tetragonal Li6S2Se (I4/mmm) was studied in vdW-DF, where its calculated min. direct gap equals 3.764 eV. orthorhombic Al3Zn5 (Cmmm) was studied in r²SCAN (remark: metallic, and in good metals electrons carry most of the heat), where its Pugh's ductility index (B/G) equals 3.58, its longitudinal wave velocity equals 4.65 km s⁻¹, its v_t equals 2.10 km s⁻¹, its average sound speed v_avg equals 2.37 km s⁻¹, its Debye temperature T_D equals 285 K and its κ_L,min equals 0.81 W m-1 K-1. monoclinic Zn2Li3SbO6 (C2/m) was studied in r²SCAN, where its mass density equals 5.32 g/cm^3, its energy relative to competing phases equals 13 meV atom⁻¹ and its energy of cohesion equals 4.15 eV atom⁻¹. Within r²SCAN, trigonal Zn2MgF6 (P-31m) (T = 300 K) is found to have a 50% quantile of the κ_L-weighted phonon frequency distribution of 72 cm⁻¹ and a 90% quantile of the κ_L-weighted phonon frequency distribution of 236 cm⁻¹. Within r2SCAN+rVV10, Fm-3m Au(100) on I-42m Cu2CdGeSe4(001) is found to have a minimum atom–atom distance between film and substrate of 2.66 angstrom and an interface dipole of 0.566 eV. Within r2SCAN with HSE06 band edges, a Ga(i) center in chalcopyrite GaCuS2 (defect formation energy minimized over growth conditions) is found to have a formation energy at the VBM for charge state +2 of 1.92 eV, a formation energy at the VBM for charge state +1 of 2.26 eV, a formation energy at the VBM for charge state 0 of 4.20 eV, a formation energy at the VBM for charge state -1 of 5.57 eV and a formation energy at the VBM for charge state -2 of 7.92 eV. tetragonal U2SbN2 (I4/mmm) was studied in r²SCAN, where its unscreened plasma frequency equals 1.39 eV, its √⟨v_F²⟩ equals 1.78 ×10⁵ m/s, its ρ_0λ product equals 49.2 ×10⁻¹⁶ Ω m², its lowest Drude plasma frequency equals 1.13 eV, its plasma frequency along the direction where it is highest equals 1.50 eV and its ρ × λ (best axis) equals 43.4 ×10⁻¹⁶ Ω m². Within r2SCAN with HSE06 band edges, a Sr(Ag) center in tetragonal AlGaAg2S4 (I-4) (2c site (0, 0.5, 0.25), most favorable growth conditions for this defect) is found to have an energy of defect formation with the Fermi level at the gap centre of 1.43 eV. F on O's site next to Mg on Ti's site in rutile TiO2 (P42/mnm) was studied in HSE06 (remark: sensitive to the host's soft mode; shallow levels aren't counted), where its lower limit of the stable charge-state range equals -1 e. Ga2AlPSb2 (Imm2) was studied in r²SCAN, where its lowest Γ-point phonon frequency excluding acoustic modes (imaginary reported as negative) equals 58.01 cm⁻¹, its κ_l,avg (300 K) equals 20.87 W m-1 K-1 and its average κ_L at room temperature (isotopically pure) equals 21.33 W m-1 K-1. Within r²SCAN, monoclinic Hf3ScP4 (P2/c) is found to have a worst-axis resistivity scaling figure of merit ρ_0 × λ of 16.9 ×10⁻¹⁶ Ω m². Within r²SCAN, BiIrS (P213) is found to have a highest phonon frequency ω_max of 330 cm⁻¹, an average phonon frequency of 185 cm⁻¹, a T_D derived from the average phonon frequency of 355 K, a largest frequency gap in the phonon band structure of 92 cm⁻¹, a phonon zero-point energy E_ZP of 34.4 meV atom⁻¹ and a specific isochoric heat capacity c_v at T = 298 K of 0.160 J/g·K.